First-principles data

rhombohedral La3Fe2H13 (space group R-3m, #166) by r2SCAN meta-GGA => formation energy -0.49 eV per atom
rhombohedral Na5Co2F12 (space group R3, #146) by r2SCAN+U => formation energy -2.54 eV per atom
orthorhombic Tm(SeO3)Cl (space group Pnma, #62) by r2SCAN meta-GGA => formation energy -2.26 eV per atom
Nb2CIn MAX phase by r2SCAN meta-GGA => formation energy -0.55 eV per atom
orthorhombic CoMn2O5(OH) (space group Pmn2_1, #31) by r2SCAN+U => formation energy -1.53 eV per atom
NaAu4Hg (space group F-43m) by r2SCAN meta-GGA => formation energy -0.22 eV per atom
cubic CoO2H (space group Pa-3, #205) by r2SCAN+rVV10 => formation energy -1.19 eV per atom
Hf5CoIn3 (space group I4mm) by r2SCAN meta-GGA => formation energy -0.25 eV per atom
tetragonal TiReOsSb (space group P4/nmm, #129) by r2SCAN+rVV10 => formation energy -0.14 eV per atom
orthorhombic SnI2·2H2O (space group Fmm2, #42) by rev-vdW-DF2 => formation energy -0.80 eV per atom
tetragonal ordered AuBr0.5Cl0.5 (space group P4_2cm, #101) by r2SCAN+rVV10 => formation energy -0.20 eV per atom
Cu2AlBS4 (space group I-4) by HSE06 hybrid DFT => formation energy -0.71 eV per atom